Task: estimate the DFT (r2SCAN) result for Hf2ZrZn6 (P6/mmm).
Answer: dNN(Zn–Zn) 2.45 Å, dNN(Hf–Zn) 2.93 Å and dNN(Zr–Zn) 2.93 Å

Task: estimate the DFT (r2SCAN) result for Sc4Co2Ni (R-3m).
Answer: dNN(Sc–Co) 2.64 Å and dNN(Sc–Ni) 2.71 Å

Task: estimate the r2SCAN+rVV10 result for BiSn2Cl7 (C2/c).
Answer: dNN(Sn–Cl) 2.51 Å and dNN(Bi–Cl) 2.59 Å

Q: What does DFT (r2SCAN) give for Li2EuPb (Fm-3m)?
A: The dNN(Li–Eu) is 3.08 Å and the dNN(Li–Pb) is 3.08 Å.

Task: estimate the DFT (r2SCAN) result for Sr2RhCu3Ga4 (P-4m2).
Answer: dNN(Cu–Ga) 2.47 Å, dNN(Rh–Ga) 2.47 Å and dNN(Sr–Cu) 3.24 Å

Task: estimate the r2SCAN+rVV10 result for Bi8Se9 (R-3m).
Answer: dNN(Bi–Se) 2.86 Å and dNN(Bi–Bi) 3.00 Å

Task: estimate the r2SCAN+rVV10 result for CsI3 (Pnma).
Answer: dNN(I–I) 2.88 Å and dNN(Cs–I) 3.73 Å

Q: What does DFT (r2SCAN) give for SmMo2SbO9 (C2/c)?
A: The dNN(Mo–O) is 1.74 Å, the dNN(Sb–O) is 1.99 Å and the dNN(Sm–O) is 2.36 Å.